In3Ga3TeSe5Cl6 (P1) | Meep, on r²SCAN with the gap of HSE06 | extinction ratio of the wire-grid polarizer at 193 nm 48.7 dB | transmittance of the wire-grid polarizer at 193 nm 27 %